DFT results

At the r2SCAN level, ordered Sn0.5Ge0.5F3 in C2/c, #15 shows an energy above hull (E_hull) of 0.0 meV/atom, a cohesive energy of 4.14 eV per atom, a density ρ of 4.61 g/cm³ and a formation energy with SOC of -2.578 eV per atom.
According to r²SCAN+rVV10, barium stannate (110) on a strontium pyrotantalate (010) substrate has a work of interfacial separation of 1.12 J/m^2, a minimum atom–atom distance between film and substrate of 2.38 Å and a dipole potential step across the interface of 0.249 eV.
According to PBEsol, chalcopyrite cadmium silicon phosphide (+2% biaxial strain in the (100) plane, other dimensions held) has a wavenumber of the lowest-lying optical phonon at the Brillouin zone centre (negative if imaginary) of 67.40 cm⁻¹, a ⟨ε∞⟩ of 11.27 and a direction-averaged n(0) of 3.356. Experiment gives unstrained CdSiP2 (I-42d) a refractive index of 3.414 (at 632.8 nm, in the basal plane, 300 K).
At the r2SCAN level, Cr3C2 in R-3c shows an E_form of 0.05 eV per atom. In experiments on Cr3C2 (orthorhombic, Pnma), the formation enthalpy is -21.01 kcal/mol, or -0.1822 eV/atom.
At the r²SCAN+rVV10 shifted to the HSE06 gap level, HgC4N3H5Cl2 in P21/m shows an energy at which direct absorption first reaches 1 per micrometre of 4.21 eV, a calculated blueshift of the absorption onset from the bandgap of 0.48 eV, an energy at which direct absorption first reaches 10 per micrometre of 4.44 eV, a 589 nm absorption coefficient due to k-conserving transitions of 0.00 per μm and an ideal solar cell efficiency for a 0.5 μm thick absorber with direct absorption only of 0.0 %.
At the r2SCAN level, Al6IrNi4Rh in I4mm, #107 shows a bulk modulus of 192 GPa.
According to r2SCAN, the (110) face of chalcopyrite silver gallium telluride has a surface energy σ of 0.28 J/m^2.
According to r2SCAN, Fe in Ta at 650 K has an intergranular segregation free energy of -0.935 eV, a lowest site segregation energy ΔE_seg of -0.974 eV and a solute relaxation volume of -7.249 Å³.
At the r2SCAN level, the (0001) face of Sb3ZnZr5 in P63/mcm, #193 (top layer Zr2Zn, then Zr3Sb3) shows a work function of 3.23 eV.
According to r2SCAN, the (11-20) surface of Zr3C in R-3m (9.7 Å film) has a calculated VBM–CBM gap of 0.00 eV.
According to HSE06 + spin-orbit coupling, Sn3SeS2 in P-3m1 has an undoped electrical conductivity over relaxation time at 300 K of 0.52 ×10¹⁸ per Ω m s, an undoped electrical conductivity over relaxation time at 600 K of 4.7 ×10¹⁸ per Ω m s and an undoped electrical conductivity over relaxation time at 900 K of 11 ×10¹⁸ per Ω m s.
According to r2SCAN, BaGaSn in P63/mmc, #194 has a Fermi-level DOS projected onto Ba 5d orbitals (per eV per Ba atom) of 0.62, a Fermi-level DOS projected onto Ga 4s orbitals (per eV per Ga atom) of 0.042, a Fermi-level DOS projected onto Ga 4p orbitals (per eV per Ga atom) of 0.33, a Fermi-level DOS projected onto Sn 5s orbitals (per eV per Sn atom) of 0.012 and a Fermi-level DOS projected onto Sn 5p orbitals (per eV per Sn atom) of 0.25.
At the r2SCAN level, CoInGa2 in Cmcm shows a R at λ = 450 nm of 57 %, a R at λ = 550 nm of 56 %, a R at λ = 633 nm of 55 % and a R at λ = 650 nm of 55 %.
According to r2SCAN, N8Si6Sr in Imm2, #44 has a n(Si 3p) per atom summed over filled states of 1.3, a DOS-weighted average of E − E_VBM over occupied Si 3p states of -4.82 eV, a n(N 2p) per atom summed over filled states of 4.6 and a DOS-weighted average of E − E_VBM over occupied N 2p states of -3.67 eV.
At the r2SCAN level, Ba3CaZn4 in P4/mmm shows a CIELAB lightness of 81, a CIE 1976 a* coordinate of -2, a CIELAB b* of -2 and a CIELAB chroma C* of 3.
At the r2SCAN level, InNi2Pd in P4/mmm, #123 (on the lattice of Ni2AuIn) shows a wavenumber of the lowest-lying optical phonon at the Brillouin zone centre (negative if imaginary) of 93.66 cm⁻¹.
At the PBEsol+D3(BJ) level, MgAlGaSnAs4 in I-4 (at 4 GPa) shows a wavenumber of the lowest-lying optical phonon at the Brillouin zone centre (negative if imaginary) of 48.42 cm⁻¹.
At the r²SCAN with HSE06 band edges level, tungsten digermanide on top of InAlP2(001) (remark: this method failed a lab check: a barrier's change between two contacts on one III–V crystal; this method failed a lab check: a barrier's change between two nitrides or other such compounds on Si or Ge) shows a φBn of 1.15 eV and a φBp of 1.09 eV.
At the r2SCAN level, Sc4Pd2AgAu in R-3m shows a Re εr at 633 nm wavelength of -4.5 and a dielectric loss factor ε″ at 633 nm wavelength of 5.4.
According to HSE06, a N_i center in zinc-blende gallium nitride in F-43m, #216 has a charge-state transition level (+1/+2) referenced to the VBM of 0.28 eV, a charge-state transition level (+1/+2) under the CBM of 2.72 eV, a charge-state transition level (0/+1) referenced to the VBM of 2.37 eV, a charge-state transition level (0/+1) under the CBM of 0.63 eV, a charge-state transition level (-1/0) referenced to the VBM of 2.65 eV and a charge-state transition level (-1/0) under the CBM of 0.35 eV.
According to r²SCAN with HSE06's shift, amorphous Hf63Zr22Ti15 oxide (remark: a learned potential made the glass) has a calculated Tauc gap of 4.378 eV and a refractive index at a wavelength of 633 nm of 2.178.
At the r²SCAN+U level, B2Ba2NiO6 in C2/m, #12 shows a C11 of 210 GPa, a C12 of 120 GPa, a C13 of 33.9 GPa, a C22 of 253 GPa, a C23 of 65.8 GPa and a C33 of 107 GPa.
At the r²SCAN+rVV10 level, the (001) face of CdCu2S4Si in P-1, #2 shows a surface ionization potential of 5.42 eV.
At the r2SCAN level, Pb4Zn2Si3O11(SO4) in P21 shows a n(Si 3p) per atom summed over filled states of 0.9, a DOS-weighted average of E − E_VBM over occupied Si 3p states of -4.45 eV, a n(S 3p) per atom summed over filled states of 1.2, a DOS-weighted average of E − E_VBM over occupied S 3p states of -6.48 eV, a n(O 2p) per atom summed over filled states of 5.1 and a DOS-weighted average of E − E_VBM over occupied O 2p states of -3.00 eV.
At the r2SCAN level, Ca3Ga2Ge4 in C2/m, #12 shows a C46 of 4.5 GPa.
According to r2SCAN, Ca6InPd5 in Immm, #71 has a DOS at the Fermi level of 0.48 per eV per atom.
At the r2SCAN level, HfSe4Zr2 in C2/m, #12 shows a ratio of absorption cross-section to particle volume for a small sphere suspended in water at wavelengths of 400 to 700 nm of 16 μm²/μm³ and a ratio of absorption cross-section to particle volume for a small sphere suspended in water at wavelengths of 700 to 1350 nm of 8.3 μm²/μm³.
According to r2SCAN, Sc4PtAu2Zn in R-3m has a bulk modulus of 112 GPa.
At the r²SCAN+rVV10 level, Mg3S4V in Pm-3m, #221 shows a lowest Γ-point optical vibrational wavenumber of 120 cm⁻¹.
According to r2SCAN, a neutral V_O center (site 1 of 3) in NaO6SrTa2 in Cmmm, #65 (30-atom cell, from the pure elements) has a defect formation enthalpy ΔHf of 6.95 eV.
At the r2SCAN level, Al4Au3Ba2Cu in P-4m2, #115 shows a magnitude of CQ(Cu) of 12.7 MHz and a highest nuclear quadrupole resonance frequency of copper of 6.36 MHz.
According to Boltzmann equation in r²SCAN+U, O4V2Zr in Cmmm, #65 (temperature: 300) (remark: without scattering by spins) has a mean phonon thermal conductivity κph at 300 K calculated using r2SCAN with a Hubbard U correction of 15.95 W/(m·K), a smallest principal value of the lattice thermal conductivity tensor at 300 K from the Boltzmann transport equation with r²SCAN+U of 10.27 W/(m·K) and a κ_lat anisotropy ratio (max/min) at 300 K from BTE calculations using r2SCAN with a Hubbard U correction of 2.64.